Computed values

With r²SCAN, we obtain for rhombohedral Ni3Zn4 in R-3m a Fermi-level density of states of 0.54 per eV per atom.
Calculations on Cl_{O} in hexagonal SiP2O7 (silicon pyrophosphate) in P6_3/m (Wyckoff position 12i (0.06, 0.33, 0.09), at the chemical potential limit that most favours the defect) with r²SCAN with HSE06 band edges yield a formation energy at the VBM for charge state +1 of -1.55 eV, a formation energy at the VBM for charge state 0 of 3.80 eV and a formation energy at the VBM for charge state -1 of 8.06 eV.
Calculations on hexagonal K6CoS4 in P6_3mc with r²SCAN+rVV10 yield a Pugh's ductility index (B/G) of 2.01, a longitudinal sound velocity of 4.44 km s⁻¹, a shear wave velocity of 2.43 km s⁻¹, an average sound velocity of 2.70 km s⁻¹, a Debye temperature T_D of 265 K and a minimal lattice thermal conductivity (k_min) of 0.56 W/m-K.
Calculations on monoclinic LaZn3Ga2 in C2/m with r²SCAN yield an optical absorption per unit volume of a small spherical particle in water between 400 and 700 nm of 11 μm²/μm³ and an optical absorption per unit volume of a small spherical particle in water between 700 and 1350 nm of 3.8 μm²/μm³.
With r²SCAN+U, we obtain for Fe3TiSn2(PO4)6 in R3 an E_f of -2.28 eV/atom.
With r²SCAN, we obtain for tetragonal BaPtZn2Ge in I4mm an elastic tensor component C11 of 118 GPa, an elastic tensor component C12 of 30.6 GPa, an elastic tensor component C13 of 64.7 GPa, an elastic tensor component C33 of 117 GPa, an elastic tensor component C44 of 35.7 GPa and an elastic tensor component C66 of 17.4 GPa.
With r²SCAN shifted to the HSE06 gap, we obtain for orthorhombic Na2AgPS4 in Pmn2_1 a refractive index n (λ → ∞) of 2.18, an electronic contribution to the dielectric constant of 4.73, a n at 589 nm of 2.28, a double refraction at long wavelengths of 0.078, a Δn(589 nm) of 0.107 and a constringence of 15.
With r²SCAN, we obtain for rhombohedral Ba3Tm4O9 in R32 a wavenumber ν̃ of the most intense IR line of 254 1/cm, an IR intensity of the most intense mode of 3318 km/mol, a total infrared absorption intensity of 12234 km/mol and a highest infrared-active longitudinal optical mode frequency of 693 1/cm.
Calculations on orthorhombic La(CN2)F in Cmcm with r²SCAN yield a highest infrared-active longitudinal optical mode frequency of 2214 1/cm.
With r²SCAN+rVV10, we obtain for triclinic C8H12N2O3 in P-1 an energy above hull (E_hull) of 200 meV atom⁻¹, a cohesive energy E_c of 4.62 eV/atom and a crystal density of 1.46 g cm⁻³.
Calculations on the (100) surface plane of tetragonal Na3TaS4 (sodium tetrathiotantalate) in I-42m (15.4-Å-thick slab) with WC yield a VBM depth below vacuum of 5.30 eV.
With r²SCAN+rVV10 with HSE06 band edges, we obtain for the tetragonal PrOCl(001)/sodalite-type Ca4Al6O13(100) heterojunction (remark: 4f levels left out) a VBO (PrOCl relative to Ca4Al6O13) of -0.801 eV and a CBO (PrOCl relative to Ca4Al6O13) of -0.505 eV.